Simulation summary

## PbIn₂ZnSr (No. 107)
PET-OMat-S (machine-learned potential) results
conventional cell volume: 286.6 Å³
number of formula units Z: 2

## Hf₃Se₂S₄ (No. 164)
r2SCAN+rVV10 results
conventional cell volume: 209.6 Å³
number of atoms in the cell: 9
volume per atom: 23.29 Å³

## SnPb₂Se₃ (No. 164)
GGA-PBEsol results
conventional cell volume: 166.3 Å³
number of atoms in the cell: 6

## Ga₂InYN₄ (No. 156)
PET-OMat-S (machine-learned potential) results
conventional cell volume (8 atoms): 115.9 Å³

## GaAl4N5 (Imm2)
GGA-PBEsol results
conventional cell volume: 213.1 Å³
number of atoms in the cell: 20

## Mo₄TiSc (No. 216)
r²SCAN results
conventional cell volume (24 atoms): 417.7 Å³

## ZrAl₂PbO₆ (No. 123)
GGA-PBEsol results
conventional cell volume: 101.9 Å³
number of formula units Z: 1

## Cu2GaMnSe4 (I-42m)
MACE-MPA-0 (machine-learned potential) results
conventional cell volume (Z = 2): 362.7 Å³
volume per atom: 22.67 Å³

## Zn₂CdO₃ (No. 119)
r²SCAN results
conventional cell volume (Z = 2): 159.1 Å³

## Ga₃Zn₁₃ (No. 38)
r²SCAN results
conventional cell volume (32 atoms): 550.7 Å³
volume per atom: 17.21 Å³

## Os₄BaB₄ (No. 86)
r²SCAN results
conventional cell volume (18 atoms): 238.9 Å³

## Be₃MgO₄ (No. 1)
HSE results
conventional cell volume (Z = 5): 308.0 Å³

## V₅Mn₂O₈ (No. 5)
r2SCAN+U results
conventional cell volume (30 atoms): 325.2 Å³

## Cs2MnTiBr6 (P4/mmm)
r2SCAN+U+rVV10 results
conventional cell volume: 313.2 Å³
number of atoms in the cell: 10

## Al₂PtNi (No. 225)
GGA-PBE results
conventional cell volume: 216.2 Å³
number of formula units Z: 4

## NiPdFe (No. 44)
EAM (force field) results
conventional cell volume: 75.77 Å³
number of atoms in the cell: 6

## CdAg₂GeS₃Se (No. 8)
r²SCAN results
conventional cell volume (Z = 2): 380.4 Å³

## Bi₂Ga₂S₅ (No. 164)
rev-vdW-DF2 results
conventional cell volume (9 atoms): 203.0 Å³

## PtPdSi₂ (No. 26)
GGA-PBEsol results
conventional cell volume (Z = 2): 117.8 Å³
volume per atom: 14.72 Å³

## CuMnCaC (No. 129)
r²SCAN results
conventional cell volume (Z = 2): 118.4 Å³

## CuCo₃NbTa (No. 160)
LDA results
conventional cell volume (hexagonal axes): 219.0 Å³
number of formula units Z: 3

## ZnAuNiSr (No. 160)
r2SCAN+rVV10 results
conventional cell volume (hexagonal axes, 12 atoms): 253.3 Å³

## BiInHfSe (No. 1)
r2SCAN+rVV10 results
conventional cell volume (Z = 20): 2021 Å³

## Al₈Y₃La (No. 115)
PET-OMat-S (machine-learned potential) results
conventional cell volume: 251.3 Å³
number of formula units Z: 1

## LaHBr2 (P63/mmc)
rev-vdW-DF2 results
conventional cell volume: 202.0 Å³
number of atoms in the cell: 8

## Cs2InCl5 (I4mm)
r2SCAN+D4 results
conventional cell volume (Z = 2): 573.1 Å³

## Ag₂Ir₂Ca₃SrN₂ (No. 51)
GGA-PBEsol results
conventional cell volume: 389.4 Å³
number of formula units Z: 2

## WSi (No. 198)
vdW-DF3-opt2 results
conventional cell volume (Z = 4): 116.0 Å³

## Mg₃Cs₄Br₄Cl₆ (No. 64)
r²SCAN results
conventional cell volume: 2226 Å³
number of atoms in the cell: 68

## Ti₆CN₅ (No. 10)
r²SCAN results
conventional cell volume (12 atoms): 115.5 Å³

## KAu (Cmcm)
r2SCAN+rVV10 results
conventional cell volume: 249.0 Å³
number of atoms in the cell: 8
volume per atom: 31.13 Å³

## Co₂Nb (No. 194)
GGA-PBEsol results
conventional cell volume: 146.4 Å³
number of atoms in the cell: 12
volume per atom: 12.20 Å³